| compound | space group | theory | result |
|---|---|---|---|
| alpha-CTa2 | - | DFT-r2SCAN | volume of the conventional unit cell 41.51 Å³; number of atoms in the cell 3 |
| rhombohedral MgZn3C4N8 | R-3m | DFT-r2SCAN | volume of the conventional unit cell (hexagonal axes) 511.5 Å³; number of atoms in the cell 48 |
| hexagonal Gd3YCd12 | P-6m2 | PET-OMat-S (machine-learned potential) | volume of the conventional unit cell 390.8 Å³; number of formula units Z 1 |
| WZ InP | - | DFT-PBEsol | volume of the conventional unit cell 101.5 Å³; number of formula units Z 2; volume per atom 25.38 Å³ |